First-principles data

| crystal | space group | case | method | bulk modulus [GPa] |
|---|---|---|---|---|
| Ti-Pt-Zn compound Ti3Pt2Zn | P-3m1, #164 | - | DFT (r2SCAN) | 162 |
| calcium iridium aluminum silicide CaIrAl4Si2 | P4/mmm, #123 | - | PET-OMAD-S (machine-learned potential) | 90 |
| AgCu3F7 | P-1 | - | DFT (r2SCAN) | 47 |
| La-Sc-Zn compound La6ScZn2 | C2/m, #12 | - | DFT (r2SCAN) | 34 |
| Ta-Cu-Ir-Al compound Ta4CuIrAl4 | Amm2, #38 | - | PET-OMat-S (machine-learned potential) | 166 |
| α-CoV2O6 | C2/m | - | r2SCAN+U | 60 |
| Pb2NbO8Se2Cl | P21, #4 | - | DFT (r2SCAN) | 37 |
| Nb-Ru-Pt compound NbRu2Pt | P4/mmm, #123 | - | DFT (r2SCAN) | 291 |
| BaTa4C6 | P4/mmm | on the lattice of BaTa4O6 | DFT (r2SCAN) | 281 |
| Ba2GeSi3 | Pnma | - | DFT (r2SCAN) | 34 |
| magnesium lanthanum germanide Mg3La4Ge | P4/mmm, #123 | - | PET-OMAD-S (machine-learned potential) | 39 |
| terbium copper sulfide TbCuS2 | P21/c, #14 | - | DFT (r2SCAN) | 88 |
| bismuth antimonide Bi3Sb | R3m, #160 | - | r2SCAN+rVV10 | 36 |
| magnesium zinc oxide MgZn4O5 | C2/m, #12 | - | MACE-MPA-0 (machine-learned potential) | 174 |
| CaBaPBr | R-3m, #166 | - | DFT (PBEsol) | 27 |
| Hf4Ir3Zn | I4/mmm | - | DFT (r2SCAN) | 163 |
| strontium iridium palladium silicide Sr2Ir3PdSi4 | P-4m2, #115 | - | DFT (r2SCAN) | 138 |
| Sc2Ca3Si3O12 | Ia-3d, #230 | - | DFT (r2SCAN) | 144 |
| KLi2As | Pmmn | - | MACE-MPA-0 (machine-learned potential) | 24 |
| Sr-Pb compound Sr2Pb | Pnma, #62 | - | DFT (r2SCAN) | 25 |
| Gd2Pd2Cd | P4/mbm | - | DFT (r2SCAN) | 85 |
| LiPbCl3 | R3c | - | r2SCAN+rVV10 | 23 |
| Pd6CuAg2Zn3 | P-1 | - | PET-MAD-S 1.6 (machine-learned potential) | 131 |
| BaC4O4 | I4/mcm, #140 | - | r2SCAN+rVV10 | 57 |